Simulation summary

## Cu3 Li1 Se4 Zr1 [P4̄3m]
r2SCAN+rVV10 results
net moment: 0.00 μB/formula unit